Simulation summary

Compound & Symmetry & Theory & Result \\
\hline
Hf$_{2}$AlB$_{2}$ & Cmmm, #65 & DFT-PBEsol & unit cell volume (Z = 2) 130.2 Å³ \\
ZnZrH$_{6}$ & R-3m, #166 & PET-OMAD-S (machine-learned potential) & unit cell volume (hexagonal axes, 24 atoms) 159.3 Å³ \\
Hg$_{3}$Zn$_{2}$SeTe$_{4}$ & R3m, #160 & PET-OMAD-S+D3(BJ) (machine-learned potential) & unit cell volume (hexagonal axes) 888.7 Å³; number of formula units Z 3; volume per atom 29.62 Å³ \\
SbAsSe & C2/m, #12 & rev-vdW-DF2 & unit cell volume 319.9 Å³; number of atoms in the cell 12 \\
PdAu$_{6}$ & P4/mmm, #123 & EAM (force field) & unit cell volume (Z = 1) 125.0 Å³ \\
HfTiSSe3 & P3m1 & PBE+D3(BJ) & unit cell volume (12 atoms) 260.9 Å³ \\
YOs$_{3}$B$_{2}$ & P6/mmm, #191 & DFT-HSE06 & unit cell volume 78.98 Å³; number of atoms in the cell 6 \\
C$_{3}$Si & R3m, #160 & TPSS & unit cell volume (hexagonal axes) 98.06 Å³; number of formula units Z 3 \\
Ta$_{5}$WLi$_{4}$ & Cmmm, #65 & DFT (LDA) & unit cell volume (20 atoms) 324.2 Å³; volume per atom 16.21 Å³ \\
NiGe & P213 & DFT-r2SCAN & unit cell volume (8 atoms) 101.9 Å³; volume per atom 12.74 Å³ \\
PbTlSeBr & R3m & r2SCAN+rVV10 & unit cell volume (hexagonal axes) 388.8 Å³; number of atoms in the cell 12 \\
P$_{2}$O$_{3}$ (phosphorus trioxide) & Cmc2$_{1}$, #36 & PBEsol+D3(BJ) & unit cell volume 281.7 Å³; number of atoms in the cell 20; volume per atom 14.08 Å³ \\
TiTaAlC & P6$_{3}$mc, #186 & DFT-r2SCAN & unit cell volume (Z = 2) 112.1 Å³ \\
LiTlZrF6 & P312 & DFT-PBEsol & unit cell volume 153.4 Å³; number of formula units Z 1 \\
SrRh2O6 & P-31m & r2SCAN-L & unit cell volume (9 atoms) 125.4 Å³ \\
NbTc & Pm-3m, #221 & DFT-r2SCAN & unit cell volume 32.02 Å³; number of atoms in the cell 2 \\
K4ZnAs2 & R-3m & revTPSS & unit cell volume (hexagonal axes) 765.3 Å³; number of formula units Z 3 \\
4H-Ag & P63/mmc & MACE-MPA-0 (machine-learned potential) & unit cell volume 72.10 Å³; number of atoms in the cell 4 \\
LiAg$_{2}$Cd & Fm-3m, #225 & PET-MAD-S 1.6 (machine-learned potential) & unit cell volume (16 atoms) 279.6 Å³; volume per atom 17.47 Å³ \\
YIn$_{2}$Al$_{2}$N$_{5}$ & Cm, #8 & DFT-PBE & unit cell volume (Z = 2) 280.4 Å³; volume per atom 14.02 Å³ \\
Mn$_{2}$VF$_{6}$ & P-31m, #162 & r2SCAN+U & unit cell volume (9 atoms) 113.4 Å³ \\
LiInSe$_{2}$ (lithium indium diselenide) & Pna2$_{1}$, #33 & r2SCAN+rVV10 & unit cell volume 414.8 Å³; number of atoms in the cell 16 \\
Ca3LaSi8 & P-4m2 & optB88-vdW & unit cell volume (Z = 1) 257.1 Å³ \\
NiSb & Fm-3m & DFT-PBEsol & unit cell volume 141.5 Å³; number of atoms in the cell 8 \\